{"formula": "K3Mg2PdF9", "sg": "No. 164", "xc": "DFT-r2SCAN", "conventional cell volume [Å³]": 203.6, "number of formula units Z": 1, "volume per atom [Å³]": 13.57}
{"formula": "BiNiO3", "sg": "No. 11", "xc": "r²SCAN+U", "conventional cell volume (20 atoms) [Å³]": 231.6}
{"formula": "alpha-quartz SiO2", "sg": "No. 154", "xc": "DFT (LDA)", "conventional cell volume (Z = 3) [Å³]": 110.2}
{"formula": "orthorhombic LaTaO4", "xc": "DFT-PBE", "conventional cell volume (24 atoms) [Å³]": 337.4}
{"formula": "Cs2Nb7O18", "sg": "No. 164", "xc": "DFT-r2SCAN", "conventional cell volume (27 atoms) [Å³]": 415.3, "volume per atom [Å³]": 15.38}
{"formula": "ordered Sn0.375Si0.125Ge0.5", "sg": "No. 160", "xc": "r²SCAN+SOC", "conventional cell volume (hexagonal axes) [Å³]": 646.9, "number of atoms in the cell": 24, "volume per atom [Å³]": 26.95}
{"formula": "BaMgAs2O7", "sg": "No. 2", "xc": "r²SCAN+rVV10", "conventional cell volume (22 atoms) [Å³]": 311.5}
{"formula": "Ca5AuZn4", "sg": "No. 123", "xc": "r²SCAN+D3(BJ)-ATM", "conventional cell volume (Z = 1) [Å³]": 237.4, "volume per atom [Å³]": 23.74}
{"formula": "VTi2SiC4", "sg": "P3m1", "xc": "DFT-PBEsol", "conventional cell volume (8 atoms) [Å³]": 94.36}
{"formula": "LaYO2Se", "sg": "No. 107", "xc": "DFT-PBEsol", "conventional cell volume [Å³]": 185.6, "number of formula units Z": 2, "volume per atom [Å³]": 18.56}
{"formula": "HfNb2Au9", "sg": "No. 164", "xc": "DFT-PBEsol", "conventional cell volume [Å³]": 211.0, "number of formula units Z": 1}
{"formula": "anatase TiO2", "xc": "PET-OMat-S (machine-learned potential)", "conventional cell volume [Å³]": 140.7, "number of formula units Z": 4, "volume per atom [Å³]": 11.73}
{"formula": "YNi2", "sg": "No. 139", "xc": "DFT-PBE", "conventional cell volume (12 atoms) [Å³]": 202.2, "volume per atom [Å³]": 16.85}
{"formula": "Sc2GaZn", "sg": "No. 225", "xc": "DFT-PBEsol", "conventional cell volume [Å³]": 288.0, "number of formula units Z": 4}
{"formula": "AuCu4Zn4", "sg": "No. 139", "xc": "DFT-PBEsol", "conventional cell volume (18 atoms) [Å³]": 232.8, "volume per atom [Å³]": 12.94}
{"formula": "Ga2AlSb3", "sg": "No. 156", "xc": "MACE-MPA-0 (machine-learned potential)", "conventional cell volume (6 atoms) [Å³]": 179.0}